formula & space group & system & method & theoretical band gap [eV] \\
\hline
Li$_2$Ba$_2$SbBi(11$\bar{2}$0) slab & P$\bar{6}$m2 & t$_{film}$ = 12.3 Å & hybrid DFT (HSE06) & 0.97 \\